Calculated properties

| Compound | Space group | Method | Total spin moment [μB per formula unit] |
|---|---|---|---|
| LiSbO3 | C2/m | r²SCAN | 0.00 |